First-principles data

crystal  space group  method  result
As3Ca2Mg2Ni  No. 194  r2SCAN meta-GGA  average volume of calcium atoms by Bader partitioning 14.0 Å3; average volume of magnesium atoms by Bader partitioning 6.5 Å3; average volume of nickel atoms by Bader partitioning 18.1 Å3; average volume of arsenic atoms by Bader partitioning 37.8 Å3
NiAs-type nickel monoselenide  -  r2SCAN meta-GGA  average volume of nickel atoms by Bader partitioning 10.9 Å3; average volume of selenium atoms by Bader partitioning 21.4 Å3